DFT results

According to r2SCAN+rVV10, CuIn3Sb2Te2 (P-4m2) has an elastic constant (C11) of 82.9 GPa, an elastic constant (C12) of 23.4 GPa, an elastic constant (C13) of 39.6 GPa, an elastic constant (C33) of 66.2 GPa, an elastic constant (C44) of 28.8 GPa and an elastic constant (C66) of 14.1 GPa.

At the r2SCAN+U level, Mg<sub>2</sub>MnSbO<sub>6</sub> (P2<sub>1</sub>/m) shows an elastic constant (C44) of 55.7 GPa, an elastic constant (C55) of 79.8 GPa, an elastic constant (C66) of 81.3 GPa, an elastic constant (C15) of 12.2 GPa, an elastic constant (C25) of -1.8 GPa and an elastic constant (C35) of 34.6 GPa.